Calculated properties

At the r2SCAN level, Cs3Au3As2 (#63) shows a density ρ of 6.71 g/cm³, a ΔE vs. competing phases of 8 meV per atom and an atomization energy per atom of 2.86 eV/atom. According to r2SCAN, Hg3O2Cl2 (#14) has a density ρ of 8.43 g/cm³, a ΔE vs. competing phases of 9 meV per atom and an atomization energy per atom of 1.96 eV/atom. As measured, Hg3O2Cl2 (P21/c) has a density of 8.53 g/cm³ (monoclinic, black form). According to r2SCAN, CeLuO3 (Pnma) has a density ρ of 8.37 g/cm³, a ΔE vs. competing phases of 15 meV per atom and an atomization energy per atom of 7.11 eV/atom. At the r2SCAN+rVV10 level, HeLiBr (#186) shows a density ρ of 2.75 g/cm³, a ΔE vs. competing phases of 83 meV per atom and an atomization energy per atom of 2.11 eV/atom. At the r2SCAN level, Cu4Mn5F18 (#1) shows a density ρ of 4.45 g/cm³, a ΔE vs. competing phases of 28 meV per atom and an atomization energy per atom of 4.17 eV/atom. At the r2SCAN+rVV10 level, LiAg2TaTe4 (#111) shows a density ρ of 6.36 g/cm³, a ΔE vs. competing phases of 19 meV per atom and an atomization energy per atom of 3.69 eV/atom. At the r2SCAN level, LaSbS3 (#62) shows a density ρ of 4.73 g/cm³ and an atomization energy per atom of 4.45 eV/atom. At the r2SCAN+D4 level, PNH3Cl3 (#8) shows a density ρ of 1.85 g/cm³ and a ΔE vs. competing phases of 88 meV per atom. According to PBEsol, RaBaN2H2 (#99) has a density ρ of 6.16 g/cm³. According to r2SCAN, U3NbSb5 (#193) has a density ρ of 10.16 g/cm³, a ΔE vs. competing phases of -7 meV per atom, an atomization energy per atom of 4.55 eV/atom and a density of states at the Fermi level of 0.66 per eV per atom. At the r2SCAN+rVV10 level, Ag2Cr3(P2S6)S4 (C2) shows a density ρ of 3.58 g/cm³, a ΔE vs. competing phases of 94 meV per atom and an atomization energy per atom of 3.80 eV/atom. According to r2SCAN+rVV10, Li5Sn2 (#166) has a density ρ of 3.62 g/cm³, a ΔE vs. competing phases of -1 meV per atom, an atomization energy per atom of 2.59 eV/atom and a density of states at the Fermi level of 0.15 per eV per atom. Measurements on it find a density of 3.5 g/cm³ (rhombohedral, directly measured density). According to r2SCAN, AgYTe2 (#113) has a density ρ of 6.27 g/cm³, a ΔE vs. competing phases of 1 meV per atom and an atomization energy per atom of 3.98 eV/atom. In experiments on it, the density is 6.45 g/cm³ (tetragonal, AgGdTe2 type, X-ray). At the r2SCAN level, KNiMoF6 (#216) shows a density ρ of 3.86 g/cm³, a ΔE vs. competing phases of 36 meV per atom and an atomization energy per atom of 4.41 eV/atom. At the vdW-DF3-opt2 level, Ti2CO2 (#166) shows a density ρ of 4.19 g/cm³ and a ΔE vs. competing phases of 161 meV per atom. At the vdW-DF-cx level, bismuth bromide (#12) shows a density ρ of 5.18 g/cm³ and a ΔE vs. competing phases of -291 meV per atom. Experiment gives BiBr3 (P21/c) a density of 5720 kg/m³ (298 K). At the r2SCAN level, SrNi3 (R-3m) shows a density ρ of 6.07 g/cm³, an atomization energy per atom of 3.94 eV/atom and a density of states at the Fermi level of 0.912 per eV per atom. At the r2SCAN level, NaZnP (#62) shows a density ρ of 3.77 g/cm³, a ΔE vs. competing phases of 27 meV per atom and an atomization energy per atom of 2.50 eV/atom. According to PBE, Cs2NaCoCl6 (#225) has a density ρ of 3.37 g/cm³, a ΔE vs. competing phases of 11 meV per atom and an atomization energy per atom of 3.05 eV/atom. At the r2SCAN+U level, CsMnCl4 (#14) shows a density ρ of 3.10 g/cm³ and a ΔE vs. competing phases of 51 meV per atom. According to PBE, chalcopyrite BeCN2 has a density ρ of 3.29 g/cm³, a ΔE vs. competing phases of 85 meV per atom and an atomization energy per atom of 5.89 eV/atom. According to r2SCAN+rVV10, NaCrBr3 (R3c) has a density ρ of 4.05 g/cm³, an atomization energy per atom of 3.13 eV/atom and a density of states at the Fermi level of 0.15 per eV per atom. According to r2SCAN+D3, CaHfBr6 (#162) has a density ρ of 4.20 g/cm³ and a ΔE vs. competing phases of 39 meV per atom. According to r2SCAN, LiAlS2 (P41212) has a density ρ of 1.99 g/cm³, a ΔE vs. competing phases of 31 meV per atom and an atomization energy per atom of 4.21 eV/atom.